Computed values

* Sr2Pd3Zn2 [#12]: DFT (r2SCAN) intensity reflection coefficient at 450 nm 44 %, intensity reflection coefficient at 550 nm 47 %, intensity reflection coefficient at 633 nm 52 %, intensity reflection coefficient at 650 nm 53 %
* La2Ni2Al [#71]: DFT (r2SCAN) intensity reflection coefficient at 450 nm 57 %, intensity reflection coefficient at 550 nm 55 %, intensity reflection coefficient at 633 nm 58 %, intensity reflection coefficient at 650 nm 59 %
* Sr5Mg4In [P4/mmm]: DFT (r2SCAN) intensity reflection coefficient at 450 nm 58 %, intensity reflection coefficient at 550 nm 63 %, intensity reflection coefficient at 633 nm 54 %, intensity reflection coefficient at 650 nm 54 %
* Sr2MgIr [#160]: r²SCAN+rVV10 intensity reflection coefficient at 450 nm 50 %, intensity reflection coefficient at 550 nm 46 %, intensity reflection coefficient at 633 nm 54 %, intensity reflection coefficient at 650 nm 53 %
* DyNiAl2 [#63]: DFT (r2SCAN) intensity reflection coefficient at 450 nm 51 %, intensity reflection coefficient at 550 nm 53 %, intensity reflection coefficient at 633 nm 55 %, intensity reflection coefficient at 650 nm 56 %
* LaY2Mg3Ir3 [Amm2]: DFT (r2SCAN) intensity reflection coefficient at 450 nm 55 %, intensity reflection coefficient at 550 nm 54 %, intensity reflection coefficient at 633 nm 56 %, intensity reflection coefficient at 650 nm 57 %
* Sr2AuAl7 [#115]: DFT (r2SCAN) intensity reflection coefficient at 450 nm 61 %, intensity reflection coefficient at 550 nm 61 %, intensity reflection coefficient at 633 nm 58 %, intensity reflection coefficient at 650 nm 58 %
* YMg2In [P4/mmm]: DFT (r2SCAN) intensity reflection coefficient at 450 nm 56 %, intensity reflection coefficient at 550 nm 54 %, intensity reflection coefficient at 633 nm 52 %, intensity reflection coefficient at 650 nm 53 %
* Ti9NbAl2 [#123]: DFT (r2SCAN) intensity reflection coefficient at 450 nm 56 %, intensity reflection coefficient at 550 nm 56 %, intensity reflection coefficient at 633 nm 57 %, intensity reflection coefficient at 650 nm 58 %
* Mg6Ir11B6 [Pmmm]: DFT (r2SCAN) intensity reflection coefficient at 450 nm 42 %, intensity reflection coefficient at 550 nm 47 %, intensity reflection coefficient at 633 nm 49 %, intensity reflection coefficient at 650 nm 49 %
* Mo2PtC [#164]: DFT (r2SCAN) intensity reflection coefficient at 450 nm 49 %, intensity reflection coefficient at 550 nm 56 %, intensity reflection coefficient at 633 nm 66 %, intensity reflection coefficient at 650 nm 67 %
* BaAu2InS4 [#23]: r²SCAN+rVV10 intensity reflection coefficient at 450 nm 28 %, intensity reflection coefficient at 550 nm 20 %, intensity reflection coefficient at 633 nm 18 %, intensity reflection coefficient at 650 nm 18 %